Calculated properties

When orthorhombic Y2SO6 (space group P212121, No. 19) is calculated with r²SCAN, the shear modulus is 76 GPa and the modulus of elasticity in tension is 197 GPa.
When orthorhombic Pb2GeSi7 (space group Imm2, No. 44) (in the Sn2GeSi7 lattice) is calculated with TASK, the density of states N(E) averaged over approximately EF ± 0.2 eV is 0.023 states/eV per atom.
When tetragonal NiIn2 (space group P4/mmm, No. 123) is calculated with HSE, the calculated band gap is 0.0 eV.
When monoclinic Rb3Sc2PuS6 (space group C2/m, No. 12) is calculated with r²SCAN+rVV10, the μ_0M_s is 0.19 T.
We ran r²SCAN on orthorhombic Y2AlTe (space group Cmcm, No. 63) and found that its total magnetic moment per atom is 0.0 μB per atom.
When orthorhombic Ag2HgGeS2Se2 (space group Fmm2, No. 42) is calculated with GGA-PBEsol, the bulk modulus K is 60 GPa.
We ran HSE on tetragonal Mg2CdZn2S5 (space group I-4m2, No. 119) and found that its ion-clamped dielectric constant is 4.53, its refr. index is 2.13, its birefringence Δn is 0.012, its below-gap reflectance is 0.130 and its optical polarizability is 28.2 Å³ per formula unit.
When rhombohedral MgZnSeTe (space group R3m, No. 160) is calculated with AM05, the C13 is 30.53 GPa, the C33 is 84.58 GPa, the C44 is 13.38 GPa, the νH is 0.339, the speed of sound (longitudinal, polycrystalline) is 3.926 km s⁻¹ and the transverse acoustic velocity vT in polycrystalline form is 1.938 km s⁻¹.